Computed values

Crystal; Space group; Functional; p-type pinning level E_pin − E_VBM [eV]
Ga2TeSe; P-6m2; the study of doping limits (r²SCAN+rVV10, against HSE06's band edges); -0.77